Simulation summary

| crystal | symmetry | method | single-axis rms displacement u_rms (Cu, 0 K) [Å] | single-axis rms displacement u_rms (Cr, 0 K) [Å] | single-axis rms displacement u_rms (Ti, 0 K) [Å] | single-axis rms displacement u_rms (S, 0 K) [Å] |
|---|---|---|---|---|---|---|
| Cu₂Cr₃TiS₈ | R3̄m | DFT (r2SCAN) | 0.046 | 0.043 | 0.052 | 0.048 |